Simulation summary

According to DFT (r2SCAN), CrLi₄Pu₃S₈ (R-3m) has a unit cell volume (hexagonal axes) of 963.4 Å³ and a number of formula units Z of 3. According to DFT-PBEsol, PbPd₈Sn₃ (Pm) has a conventional cell volume (12 atoms) of 200.6 Å³. At the DFT (r2SCAN) level, F₈K₃Np (I4/mmm) shows a cell volume V of 406.8 Å³ and a number of formula units Z of 2. At the DFT (r2SCAN) level, Al₂S₄Sr (I-42d) shows a unit cell volume (Z = 4) of 662.8 Å³. At the DFT (r2SCAN) level, IrMnNiSnV₄ (R3m) shows a cell volume (hexagonal axes, Z = 3) of 335.3 Å³. According to SevenNet-0 (machine-learned potential), Cu₄GeO₈Si (I-4m2) has a unit cell volume (28 atoms) of 316.2 Å³. At the DFT-PBE level, Ru (Im-3m) shows a unit cell volume of 28.64 Å³ and a number of atoms in the cell of 2. According to DFT-PBE, PdTeSe (P21/c) has a volume of the unit cell (12 atoms) of 278.2 Å³ and a volume per atom of 23.18 Å³. According to PET-MAD-S 1.6 (machine-learned potential), rhombohedral F₃Ga has a cell volume (hexagonal axes) of 274.7 Å³, a number of atoms in the cell of 24 and a volume per atom of 11.45 Å³. At the DFT-PBEsol level, ZrTi3Si8 (Amm2) shows a unit cell volume of 348.8 Å³ and a number of formula units Z of 2. At the DFT (r2SCAN) level, LaHfO2N (Ima2) shows a volume of the conventional unit cell of 278.0 Å³ and a number of atoms in the cell of 20. At the PET-MAD-S 1.6 (machine-learned potential) level, F₆PtTl₂ (Fm-3m) shows a volume of the unit cell of 638.4 Å³ and a number of formula units Z of 4.